Calculated properties

We ran r2SCAN with HSE06 band edges on a H interstitial in MgNa6S4 (P6_3mc) (in the growth that favours it most) (remark: further charges may be stable) and found that its formation energy at the VBM for charge state +1 is -0.41 eV and its formation energy at the VBM for charge state -1 is 4.04 eV.
We ran r²SCAN on PtGaSb (F-43m) and found that its volume-normalised absorption cross-section of a small spherical particle in water over 400–700 nm is 12 μm²/μm³ and its volume-normalised absorption cross-section of a small spherical particle in water over 700–1350 nm is 7.5 μm²/μm³.
When Hg3MgTe4 (P-43m) is calculated with r2SCAN+rVV10, the avg. Bader charge (Mg) is 1.59 e, the avg. Bader charge (Hg) is 0.18 e and the avg. Bader charge (Te) is -0.54 e.
When amorphous B0.52Mg0.2Ca0.14Zr0.14O1.4 is calculated with r2SCAN with HSE06's shift (remark: a learned potential made the glass), the computed Tauc optical gap is 5.737 eV and the RI at 633 nm is 1.714.
When Cs4Au3Tl (Pmm2) is calculated with r²SCAN, the hyperbolic bandwidth is 0.42 eV and the mean imaginary part of the interband dielectric function from 800 to 2500 nm is 6.3.
When Ag2BGaO4 (I-4) is calculated with MACE-MPA-0+D3(BJ) (machine-learned potential), the softest optical mode frequency at q = 0 (negative if unstable) is 64.65 cm⁻¹.
When TiSiO4 (titanium orthosilicate) (I-4) is calculated with rigid-ion Morse (force field), the compression modulus is 109 GPa.
When Co2Mn3O8 (Pmn2_1) (at 300 K) is calculated with r2SCAN+U, the frequency below which phonons contribute 50% of κ_L is 84 cm⁻¹ and the frequency below which phonons contribute 90% of κ_L is 154 cm⁻¹.
We ran r2SCAN with HSE06 band edges on a S-on-Ga antisite defect in monoclinic digallium trisulfide (Cc) (site 4a at 0 0.07 0, in the growth that favours it most) (remark: further charges may be stable) and found that its midgap formation energy is 1.52 eV.
When BaLa2MnSe5 (I4/mcm) (at 300 K) is calculated with r2SCAN+rVV10, the single-grain lattice thermal conductivity κ_l (a axis, 100 nm grain) is 0.85 W/m-K, the κ_L ∥ b (within one 100 nm grain) is 0.85 W/m-K and the κ_L along c in a single 100 nm grain is 0.71 W/m-K.
We ran r2SCAN+U on F5FeMg (C2/c) and found that its E_form is -3.10 eV atom⁻¹.
We ran r2SCAN+U on F6TiTl3 (Immm) and found that its magnetic moment at the Ti site is 0.72 μB.
We ran r²SCAN on AuCu5Pd2 (I4/mmm) and found that its first-neighbor distance r(Cu–Au) is 2.62 Å, its distance between nearest copper atoms is 2.62 Å and its first-neighbor distance r(Pd–Cu) is 2.62 Å.
When PbTe2Zn (R-3m) is calculated with SCAN, the DOS within ~0.2 eV of E_F is 0.156 states/eV per atom and the avg. Fermi velocity v_F is 5.734 10⁵ m/s.
When O8SmTlW2 (C2/c) is calculated with the Bethe-Salpeter equation (on r2SCAN's bands), the BSE-calculated electron–hole binding energy of the lowest-lying spin-singlet exciton is 0.598 eV, the E(first bright exciton) − E(S_1) is 0.000 meV, the splitting between the lowest singlet and the first non-dark singlet is 0.000 meV, the total oscillator strength of the lowest bright exciton is 0.07 per nm³ and the exciton singlet–triplet splitting is 411.6 meV.
When B2O6PbSn (R-3) (+3% uniaxial strain along [0001], other dimensions held) is calculated with PBEsol (remark: without LO-TO splitting), the highest phonon wavenumber at q = 0 (without LO–TO splitting) is 1201 cm⁻¹.
When AlNi4PPd (P4/mmm) is calculated with r²SCAN, the volume-normalised absorption cross-section of a small spherical particle in water over 400–700 nm is 15 μm²/μm³ and the volume-normalised absorption cross-section of a small spherical particle in water over 700–1350 nm is 3.4 μm²/μm³.
When NP2PtSr6 (P2_1/c) is calculated with r2SCAN+rVV10, the mean atoms-in-molecules (AIM) basin volume for Sr is 21.5 Å3, the mean atoms-in-molecules (AIM) basin volume for Pt is 44.3 Å3, the mean atoms-in-molecules (AIM) basin volume for P is 44.8 Å3 and the mean atoms-in-molecules (AIM) basin volume for N is 22.9 Å3.
When HLa2NTe (I-4m2) (at 300 K) is calculated with r²SCAN, the median heat-carrier speed in the least thermally conductive direction is 1.5 km/s and the median relaxation time τ of the heat carriers in the most thermally resistive direction is 16 ps.
When Ba3Sb2S7 (C2/c) is calculated with r2SCAN and r2SCAN+rVV10, the frequency of the highest polar LO mode is 492 cm⁻¹.
When MnCoSb2 (Pmma) is calculated with r²SCAN, the average volume per atom is 19.0 A^3/atom.
We ran rVV10 on CsAlO2 (caesium aluminate) (I4_1/amd) and found that its E_form is -2.77 eV atom⁻¹.
We ran HSE06 on GeO8Zr3 (I-42m) and found that its HSE06 bulk modulus is 221 GPa, its elastic shear modulus μ at the HSE06 level is 61 GPa and its E (HSE06) is 169 GPa.
We ran r²SCAN on AlCHf2Sc (P4/mmm) and found that its Fermi-level DOS projected onto Sc 3d orbitals (per eV per Sc atom) is 0.53, its Fermi-level DOS projected onto Hf 5d orbitals (per eV per Hf atom) is 0.66, its Fermi-level DOS projected onto Al 3p orbitals (per eV per Al atom) is 0.020 and its Fermi-level DOS projected onto C 2p orbitals (per eV per C atom) is 0.055.
We ran HSE06 on a (100)-oriented surface of FeGa2Y8 (C2/m) (8.5 Å film) and found that its computed bandgap energy is 0.00 eV.
We ran MACE-MPA-0 (machine-learned potential) on the (100) surface of ZrNb2VN4 (Imm2) (5.9 Å film) and found that its surface formation energy is 1.87 J/m^2.
We ran r²SCAN on Ti5FeSn3 (Pbcm) and found that its occupation n_3d per Ti atom is 3.0, its mean energy of the filled titanium 3d states measured from the Fermi level is -1.47 eV, its occupation n_3d per Fe atom is 6.7, its mean energy of the filled iron 3d states measured from the Fermi level is -2.43 eV, its occupation n_5s per Sn atom is 1.4 and its mean energy of the filled tin 5s states measured from the Fermi level is -7.99 eV.
When FeNi2P (Pnma) is calculated with r²SCAN, the magnetic moment per atom is 0.78 μB/atom.
We ran HSE06 on Ag2SiTe2S (Cmc21) and found that its computed bandgap energy is 1.26 eV.
We ran r²SCAN on AlCr2Se4 (Fd-3m) and found that its Fermi-level DOS projected onto Al 3p orbitals (per eV per Al atom) is 0.12, its Fermi-level DOS projected onto Cr 3d orbitals (per eV per Cr atom) is 0.69 and its Fermi-level DOS projected onto Se 4p orbitals (per eV per Se atom) is 0.15.
We ran r2SCAN+rVV10 on C13H11N3O2 (Cc) and found that its energy above the ground-state hull is 339 meV atom⁻¹, its cohesive energy per atom is 5.05 eV atom⁻¹ and its mass per unit volume is 1.47 g cm⁻³.
We ran PBE0 on C15 TaV2 (remark: from a calculation that gave no moduli) and found that its c11 is 256 GPa, its c12 is 211 GPa, its c13 is 211 GPa, its c33 is 256 GPa, its c44 is -11.5 GPa and its c66 is -11.5 GPa.